First-principles data

crystal; symmetry; functional; ε_2 at 3 eV excluding the intraband (Drude) term; ε_2 at 5 eV excluding the intraband (Drude) term
FeNiSr2O6; Fm-3m, cubic; r2SCAN+U; 8.9; 1.0